Calculated properties

r2SCAN meta-GGA gives TiPt5Zn2 (space group I4/mmm) a Ti-3d N(E_F) per eV per Ti atom of 0.66, a Pt-5d N(E_F) per eV per Pt atom of 0.45 and a Zn-3d N(E_F) per eV per Zn atom of 0.014.
r2SCAN meta-GGA gives Sc6MgFe2 (space group Immm) an avg. Bader vol. (Sc) of 16.7 Å³, an avg. Bader vol. (Mg) of 30.3 Å³ and an avg. Bader vol. (Fe) of 30.5 Å³.
r2SCAN meta-GGA gives Hg2Pb3S3Se2 (space group Imm2) a DOS near E_F (about ±0.2 eV) of 0.103 states/eV per atom.
r2SCAN meta-GGA predicts that SrCrCuAs2 (space group I-4m2) has an electric field gradient V_zz at As of -5.81 ×10²¹ V/m², an asymmetry parameter η of the As EFG tensor of 0.25, a magnitude of the As quadrupole coupling constant of 43.7 MHz and a highest pure quadrupole resonance frequency of arsenic of 22.1 MHz.
r2SCAN meta-GGA predicts that TiCoRuZn (space group F-43m) has a wavelength of the dip in reflectivity of 490 nm and a reflectance at the local minimum of the reflection spectrum of 50 %.
r2SCAN+rVV10 predicts that Rh(111) on Pt-ended PtCoO2(0001) (delafossite structure) has a work of interfacial separation per unit area of 5.37 J/m^2, a min(W_sep, 2γ_metal) of 5.34 J/m^2, a wetting angle θ of 0 ° and an interface spacing of 2.29 Å.
HSE06 hybrid DFT predicts that MnPd2Pb (space group Fm-3m) (under biaxial strain of +2.4% in the (001) plane, other dimensions fixed) has a frequency of the lowest Γ-point optical mode (negative values denote imaginary frequencies) of 71.95 cm-1.
r2SCAN meta-GGA predicts that Ni3Ir2Ga3 (space group Cmmm) has a worst-axis ρ_0λ of 19.0 ×10⁻¹⁶ Ω m² and a transport spin polarisation of 25 %.